DFT results

DFT-r2SCAN run on Cs3Au3As2 (space group R-3m, rhombohedral) finished: electronic dielectric constant = 6.83
a calculation of effective masses (r2SCAN on HSE06's structure, without spin-orbit coupling) run on ZnAlSbSe (space group Pmn21) finished: mean hole effective mass mh* = 0.33 m0, electron effective mass for density of states calculations = 0.13 m0, effective electron mass mn* in the direction of lowest mass = 0.13 m0, electron effective mass in the heaviest direction = 0.14 m0, energy separation to the next conduction band at the CBM = 0.57 eV, hole density-of-states effective mass = 0.85 m0
PBE0@PBE run on SrCAs2 (space group R-3m, rhombohedral) finished: calculated minimum vertical band gap = 1.924 eV
r2SCAN+U+rVV10 run on CrRuBr6 (space group R3, rhombohedral) finished: calculated density = 4.97 g/cm^3